DFT results

Compound & Symmetry & Functional & Energy separation ΔE to the next valence band [eV] \\
\hline
Nb3TeI7 & P3m1 & r2SCAN+rVV10 & 0.00 \\
C$_{6}$H$_{2}$N$_{2}$S$_{2}$ & P$\bar{1}$ & r2SCAN+rVV10 & 0.13 \\
Sb$_{2}$(SO$_{4}$)$_{3}$ & P2$_{1}$/c & DFT-r2SCAN & 0.00 \\
Rb$_{2}$CaCd$_{2}$O$_{4}$ (rubidium calcium cadmium oxide) & C2/m & DFT-r2SCAN & 0.00 \\
K$_{2}$PdBrCl$_{3}$ & Amm2 & r2SCAN+rVV10 & 0.15 \\
RbTlTiO$_{3}$ (rubidium thallium titanium oxide) & Cmcm & DFT-r2SCAN & 0.00 \\
SrGe$_{6}$N$_{8}$ & Imm2 & DFT-r2SCAN & 0.16 \\
Rb$_{4}$HgAs$_{2}$ (rubidium mercury arsenide) & R$\bar{3}$m & r2SCAN+rVV10 & 0.14 \\
FeSbSe & P2$_{1}$/c & DFT-r2SCAN & 0.00 \\
tetragonal TiZnCu2S4 & #121 & DFT-r2SCAN & 0.00 \\
Rb$_{2}$CeY$_{2}$S$_{6}$ (rubidium cerium yttrium sulfide) & C2/m & r2SCAN+rVV10 & 0.00 \\
CaSn$_{2}$O$_{5}$ (calcium tin oxide) & Cmcm & DFT-r2SCAN & 0.11 \\
Rb$_{3}$PbZn$_{2}$F$_{9}$ (rubidium lead zinc fluoride) & P$\bar{3}$m1 & DFT-r2SCAN & 1.43 \\
NbO(AsO$_{4}$) & Pnma & DFT-r2SCAN & 0.00 \\
Ba6Bi2Te3O18 & Immm & DFT-r2SCAN & 0.43 \\
Ba3PbTa2O9 & P-3m1 & DFT-r2SCAN & 1.18 \\
HfZr$_{2}$Pd$_{4}$Sb$_{4}$ (hafnium zirconium palladium antimonide) & I$\bar{4}$2m & DFT-r2SCAN & 0.00 \\
BaMg$_{2}$V$_{2}$O$_{8}$ (barium magnesium vanadium oxide) & I4$_{1}$/acd & DFT-r2SCAN & 0.00 \\
NaBaP (sodium barium phosphide) & P$\bar{6}$2m & r2SCAN+rVV10 & 0.28 \\
Ag3SbCl2F6 & C2/m & DFT-r2SCAN & 0.10 \\
NaAlP$_{2}$O$_{7}$ & P2$_{1}$/c & DFT-r2SCAN & 0.05 \\
Sr$_{3}$MgPdO$_{6}$ (strontium magnesium palladium oxide) & R$\bar{3}$c & DFT-r2SCAN & 0.06 \\
Cu$_{3}$VTe$_{2}$S$_{2}$ & Cmm2 & DFT-r2SCAN & 0.01 \\
Ho$_{2}$Ge$_{2}$O$_{7}$ pyrogermanate & - & DFT-r2SCAN & 0.00 \\
RbKCl$_{2}$F$_{8}$ & I$\bar{4}$ & DFT-r2SCAN & 0.39 \\
Sr$_{4}$GaTaO$_{8}$ (strontium gallium tantalum oxide) & Cmmm & DFT-r2SCAN & 0.05 \\
monoclinic C13H8AuN3S2 & #5 & r2SCAN+rVV10 & 0.01 \\
TlCaErBr6 & P-31c & r2SCAN+rVV10 & 0.39 \\
Nb$_{2}$Ni$_{3}$Se$_{8}$ (niobium nickel selenide) & Pbam & DFT-r2SCAN & 0.00 \\
intermetallic NaSrBi & P$\bar{6}$2m & r2SCAN+rVV10 & 0.08 \\
C$_{14}$H$_{14}$O$_{2}$Se$_{2}$ & P$\bar{1}$ & r2SCAN+rVV10 & 0.14 \\
BaSrNI & R-3m & r2SCAN+rVV10 & 0.00 \\